When orthorhombic BaAu2SnS4 [C2221, #20] is calculated with r2SCAN meta-GGA, the volume of the unit cell is 835.5 Å³, the number of atoms in the cell is 32 and the volume per atom is 26.11 Å³.